{"formula": "Ba7Cu16ScO16", "sg": "I-42m", "xc": "r²SCANh", "unit cell volume [Å³]": 1264, "number of atoms in the cell": 80, "volume per atom [Å³]": 15.80}